[r2SCAN+rVV10] RaPb2TeSe2 in P-3m1, (01-13) surface: surface energy = 0.40 J/m²
[HSE06 hybrid DFT] (110)-oriented CoPtZn2 surface in Fm-3m, #225, 4.2-Å-thick slab (remark: doubtful: it includes the strain energy of another functional's geometry): surface energy = 0.52 J/m²
[HSE06 hybrid DFT] (111)-oriented NbW surface in Fd-3m, #227, 7.4-Å-thick slab (remark: doubtful: it includes the strain energy of another functional's geometry): surface energy = 3.32 J/m²
[r2SCAN+rVV10] (01-12)-oriented AcO surface in P-3m1, #164: surface energy = 0.87 J/m²
[HSE06 hybrid DFT] (100)-oriented Cd5OS4 surface in I-4m2, #119, 8.1-Å-thick slab (remark: doubtful: the cells may differ in a second way, such as a distortion that only some of them made, so their differences needn't come from the stated change): surface energy = 0.41 J/m²
[r2SCAN+rVV10] (11-22)-oriented BaBi2O6 surface in P-31m, #162: surface energy = 0.91 J/m²
[DFT (PBEsol)] (001)-oriented Ta2WMo6 surface in C2/m, #12, 9.8-Å-thick slab: surface energy = 3.46 J/m²
[r2SCAN+rVV10] (210)-oriented CdZn3Te4 surface in P-43m, #215, half a plane of CdZn termination above Te: surface energy = 0.65 J/m²
[r2SCAN meta-GGA] (110)-oriented Li2O surface in P42/mnm, #136: surface energy = 0.76 J/m²
[r2SCAN meta-GGA] (211)-oriented W2B surface in I4/mcm, #140: surface energy = 3.28 J/m²
[r2SCAN meta-GGA] (101)-oriented BaNi2Ge2 surface in I4/mmm, #139, Ge termination above Ni: surface energy = 0.93 J/m²
[r2SCAN meta-GGA] (110)-oriented Zr2Cr3Mn surface in C2/m, #12, half a plane of Cr termination above Zr: surface energy = 2.27 J/m²
[r2SCAN+rVV10] (30-1)-oriented Ag2Ga2Se3S surface in C2, #5: surface energy = 0.56 J/m²
[r2SCAN+rVV10] (01-15)-oriented TcHg7GeAs6P6 surface in R3, #146 (remark: perhaps lowered by a distortion): surface energy = 0.32 J/m²
[r2SCAN meta-GGA] (112)-oriented Nb2NiSi2 surface in Immm, #71, NSP calculation: surface energy = 2.36 J/m²
[r2SCAN meta-GGA] (010)-oriented Ni2GaAs surface in P21/c, #14, NSP calculation: surface energy = 1.27 J/m²
[TM] CdZn4S5 in Imm2, (100) surface, 7.7 Å film (remark: doubtful: it includes the strain energy of another functional's geometry): surface energy = 0.51 J/m²
[r2SCAN meta-GGA] (031)-oriented Cu3SeBr2 surface in Imm2, #44: surface energy = 0.18 J/m²
[r2SCAN+rVV10] (10-14)-oriented Pb2PoTe surface in R-3m, #166: surface energy = 0.34 J/m²
[r2SCAN meta-GGA] (100)-oriented Mn2NiBe surface in P4/nmm, #129: surface energy = 1.97 J/m²
[r2SCAN+rVV10] (101)-oriented ScZr2Ru4Bi surface in I4/mmm, #139: surface energy = 2.13 J/m²
[r2SCAN meta-GGA] (001)-oriented Ti3MoRh surface in I4mm, #107: surface energy = 1.98 J/m²
[r2SCAN meta-GGA] α-CuVO3 in R-3, (0001) surface: surface energy = 0.47 J/m²
[MACE-MPA-0 (machine-learned potential)] (110)-oriented Ca3Ag2Zn surface in P4/mmm, #123, 7.7-Å-thick slab: surface energy = 0.55 J/m²
[SevenNet-0 (machine-learned potential)] CoPTe in Pca21, (100) surface, 11.6 Å film: surface energy = 0.37 J/m²
[r2SCAN+U] (0001)-oriented CsV(SO4)2 surface in P-3, #147, half a plane of Cs termination above O: surface energy = 0.29 J/m²
[EAM (force field)] (11-20)-oriented Fe2Co surface in P-6m2, #187, 6.1-Å-thick slab: surface energy = 1.88 J/m²
[r2SCAN meta-GGA] (100)-oriented Ca3V2O8 surface in I4122, #98 (remark: perhaps lowered by a distortion): surface energy = 1.01 J/m²
[r2SCAN meta-GGA] (100)-oriented MgSiP2 surface in Pna21, #33, P termination above Mg: surface energy = 0.79 J/m²
[r2SCAN meta-GGA] (102)-oriented Ca2Cu7Al3 surface in P2/m, #10: surface energy = 1.33 J/m²
[r2SCAN+rVV10] (10-1)-oriented Ag4TeSe5 surface in Pm, #6: surface energy = 0.44 J/m²
[r2SCAN meta-GGA] (100)-oriented B2 CoGa surface, half a plane of Ga termination above Co: surface energy = 2.27 J/m²